compound; symmetry; case; method; remark; result
K₂Cd(SeO₃)₂; R3̄m, No. 166; free carriers (electrons); r2SCAN + SOC; -; "Seebeck coefficient at 600 K (doping 1e+18 per cm³) -600 μV/K; Seebeck coefficient at 600 K (doping 1e+19 per cm³) -404 μV/K; Seebeck coefficient at 600 K (doping 1e+20 per cm³) -229 μV/K; Seebeck coefficient at 600 K (doping 1e+21 per cm³) -131 μV/K"
MgCrO₄; Cmcm, No. 63; free carriers (electrons); r2SCAN + SOC; -; "Seebeck coefficient at 600 K (doping 1e+18 per cm³) -771 μV/K; Seebeck coefficient at 600 K (doping 1e+19 per cm³) -573 μV/K; Seebeck coefficient at 600 K (doping 1e+20 per cm³) -376 μV/K; Seebeck coefficient at 600 K (doping 1e+21 per cm³) -194 μV/K"
Ba₃Al₂P₄ (001); Pnma, No. 62; outermost layer P, subsurface 2 Al; r2SCAN+rVV10; -; surface energy 0.91 J/m²
Gd₃Pd₇P₄; C2/m, No. 12; -; r2SCAN meta-GGA; -; magnetic moment 0.00 μB per atom
Ba₃ZnPtO₆; R3̄c, No. 167; -; r2SCAN meta-GGA; -; static dielectric constant 15.2
Co₅Al₄Ge; P4/mmm, No. 123; -; MACE-MPA-0 (machine-learned potential); without LO-TO splitting; highest zone-center phonon 375 cm⁻¹
Rb3Mn2Br7; I4/mmm; -; r2SCAN+U+rVV10; -; "energy above hull 11 meV/atom; density 3.96 g/cm³"
V₇S₈; P1̄, No. 2; -; r2SCAN meta-GGA; -; "elastic constant (C45) -2.4 GPa; elastic constant (C46) -1.2 GPa; elastic constant (C56) -5.5 GPa"
cubic TiC(100) grown on tetragonal Ga₂AsP(100) [zincblende (110)]; -; -; r2SCAN+rVV10; this method failed a lab check: work of separation; work of separation 1.32 J/m²
SrRhSi; P4/nmm, No. 129; -; r2SCAN meta-GGA; -; mean energy of a set of vacancies 1.93 eV
Ti4NiInN2; P-6m2; -; r2SCAN meta-GGA; -; formation energy -1.12 eV per atom
Ba₄GeAt₄; C2/m, No. 12; -; r2SCAN+rVV10; -; "electrons per atom (filled shells, Ba 5p) 6.0; band centre from the valence band top (filled shells, Ba 5p) -14.10 eV; electrons per atom (filled shells, Ge 4s) 1.7; band centre from the valence band top (filled shells, Ge 4s) -6.57 eV; electrons per atom (filled shells, Ge 4p) 4.5; band centre from the valence band top (filled shells, Ge 4p) -0.35 eV"
TiTa₂Mn; P4/mmm, No. 123; -; r2SCAN meta-GGA; -; "elastic constant (C11) 366 GPa; elastic constant (C12) 103 GPa; elastic constant (C13) 134 GPa; elastic constant (C33) 253 GPa; elastic constant (C44) 91.4 GPa; elastic constant (C66) 55.6 GPa"
C₁₂H₁₂CdCl₂N₂O₂; P1̄, No. 2; -; r2SCAN+rVV10; -; "electron mass (at 7° from the normal to the bc plane) 1.4 m_e; electron mass (at 7° from [011]) 3.6 m_e; electron mass (at 9° from [01−1]) 8.6 m_e"
Sr₂CoFeO₆; I4/mmm, No. 139; -; r2SCAN meta-GGA; -; "mean spins with what they induce (Co) 3.24 μB; mean spins with what they induce (Fe) 3.73 μB"
Ca₂ZrTiSi₂O₁₀; P1̄, No. 2; at 600 K; r2SCAN meta-GGA; -; "lattice thermal conductivity 2.2 W/(m K); isotopically pure lattice thermal conductivity 2.2 W/(m K); lattice thermal conductivity in 100 nm grains 2.1 W/(m K); lattice thermal diffusivity 0.73 mm²/s; isochoric heat capacity 3.07 MJ/(m³ K); heat capacity weighted anharmonic linewidth percent of frequency 6.5"